Simulation summary

B2 CoGa (Pm-3m), at 15 GPa
functional: PBEsol+DMFT
linear specific heat coefficient γ: 3.152 mJ/(mol K²)

Cs2MgInSb2 (Ibam)
functional: r²SCAN+rVV10
energy above hull (E$_{hull}$): 59 meV atom⁻¹
cohesion energy: 2.53 eV/atom
density of states at the Fermi energy: 0.13 per eV per atom
γ$_{band}$: 1.86 mJ/(mol K²)
density: 4.78 g/cm3
SOC-corrected formation energy: -0.594 eV/atom

NbNiGe (I4/mmm, #139)
functional: PBEsol+DMFT
linear specific heat coefficient γ: 7.104 mJ/(mol K²)

FePd$_{3}$As$_{2}$ (C2/m, #12)
functional: r2SCAN meta-GGA
energy above hull (E$_{hull}$): 45 meV atom⁻¹
cohesion energy: 4.05 eV/atom
density of states at the Fermi energy: 0.28 per eV per atom
γ$_{band}$: 3.96 mJ/(mol K²)
density: 9.46 g/cm3

MnFe$_{6}$Al$_{3}$ (P2$_{1}$/m, #11)
functional: r2SCAN meta-GGA
energy above hull (E$_{hull}$): 69 meV atom⁻¹
cohesion energy: 4.35 eV/atom
density of states at the Fermi energy: 0.49 per eV per atom
γ$_{band}$: 11.6 mJ/(mol K²)
density: 6.24 g/cm3

Mo(PO$_{4}$)F (C2/m, #12)
functional: r²SCAN+U
heat capacity C$_{v}$ at 50 K: 16.8 J/(mol K)
heat capacity C$_{v}$ at 100 K: 46.9 J/(mol K)
heat capacity C$_{v}$ at 200 K: 91.7 J/(mol K)
heat capacity C$_{v}$ at 298 K: 117.6 J/(mol K)
heat capacity C$_{v}$ at 600 K: 152.6 J/(mol K)
heat capacity C$_{v}$ at 1000 K: 165.9 J/(mol K)

CsSi(P$_{2}$O$_{7}$)F (P2$_{1}$, #4)
functional: r2SCAN meta-GGA
heat capacity C$_{v}$ at 50 K: 37 J/(mol K)
heat capacity C$_{v}$ at 100 K: 76 J/(mol K)
heat capacity C$_{v}$ at 200 K: 143 J/(mol K)
heat capacity C$_{v}$ at 298 K: 188 J/(mol K)
heat capacity C$_{v}$ at 600 K: 256 J/(mol K)
heat capacity C$_{v}$ at 1000 K: 281 J/(mol K)

Sr$_{3}$CuGe$_{2}$ (Pnma, #62)
functional: r²SCAN+rVV10, harmonic, at constant volume
constant-volume heat capacity at 298 K (r2SCAN, harmonic approximation): 145.8 J/(mol K)

Zr$_{2}$AlAs (Amm2, #38)
functional: r2SCAN meta-GGA
energy above hull (E$_{hull}$): 93 meV atom⁻¹
cohesion energy: 5.35 eV/atom
density of states at the Fermi energy: 0.27 per eV per atom
γ$_{band}$: 2.56 mJ/(mol K²)
density: 6.25 g/cm3

Na$_{4}$CrNp$_{3}$N$_{8}$ (C2/m, #12)
functional: r2SCAN meta-GGA
cohesion energy: 4.65 eV/atom
density of states at the Fermi energy: 0.06 per eV per atom
γ$_{band}$: 2.1 mJ/(mol K²)
density: 7.38 g/cm3
SOC-corrected formation energy: -0.989 eV/atom

Ba$_{2}$Pd$_{2}$In (Cmmm, #65)
functional: r2SCAN meta-GGA
energy above hull (E$_{hull}$): 52 meV atom⁻¹
cohesion energy: 3.54 eV/atom
density of states at the Fermi energy: 0.46 per eV per atom
γ$_{band}$: 5.45 mJ/(mol K²)
density: 6.78 g/cm3

Au$_{8}$In$_{2}$Sb (C2/m, #12)
functional: r2SCAN meta-GGA
energy above hull (E$_{hull}$): 78 meV atom⁻¹
cohesion energy: 3.19 eV/atom
density of states at the Fermi energy: 0.28 per eV per atom
γ$_{band}$: 7.3 mJ/(mol K²)
density: 14.38 g/cm3
SOC-corrected formation energy: -0.028 eV/atom